DFT results

According to r²SCAN + spin-orbit coupling, the Hf-Co-Ir compound Hf3Co2Ir in #123 has an orbital moment μ_L of Co for spins parallel to the c axis of 0.071 μB and a Co orbital moment for magnetization along the a axis of 0.068 μB. At the r²SCAN + spin-orbit coupling level, the hafnium chromium arsenide Hf6CrAs2 in #189 shows an orbital moment μ_L of Cr for b-axis magnetisation of -0.106 μB and a m_orb(Cr) for M ∥ [210] of -0.104 μB.